Computed values

compound; symmetry; method; result
rock-salt NbC; Fm-3m; GGA-PBEsol; "volume of the unit cell 87.99 Å³; number of formula units Z 4"
UPt₂GaGe; Cmme, #67; r²SCAN; volume of the unit cell (Z = 4) 376.0 Å³
Li₄AsP₃Se₈; Cm, #8; r²SCAN; "volume of the unit cell 702.4 Å³; number of atoms in the cell 32"
Sc₆Te₂Se; P-62m, #189; r²SCAN; "volume of the unit cell 194.6 Å³; number of formula units Z 1; volume per atom 21.62 Å³"
FeB-type TiSi; Pnma; AM05; "volume of the unit cell 115.7 Å³; number of atoms in the cell 8"
Li₅Ti₃Ge₂B₅O₂₀; P1, #1; r²SCAN; "volume of the unit cell 364.7 Å³; number of formula units Z 1"
NbB; Fm-3m; MS-PBEl; volume of the unit cell (Z = 4) 97.48 Å³
NaLiNb2O6; R3; MACE-MPA-0 (machine-learned potential); "volume of the unit cell (hexagonal axes) 359.7 Å³; number of formula units Z 3; volume per atom 11.99 Å³"
Ag₅Hg; P3m1, #156; PET-OMAD-S (machine-learned potential); volume of the unit cell (Z = 2) 208.7 Å³
VNbCN; P3m1, #156; r²SCAN; "volume of the unit cell (Z = 1) 39.43 Å³; volume per atom 9.858 Å³"
SnSi₅C₄Ge₂; P3m1, #156; GFN1-xTB (tight binding); "volume of the unit cell 180.7 Å³; number of formula units Z 1; volume per atom 15.06 Å³"
Ag₆SiCrO₈; R3, #146; GGA-PBE; "volume of the unit cell (hexagonal axes) 727.8 Å³; number of atoms in the cell 48"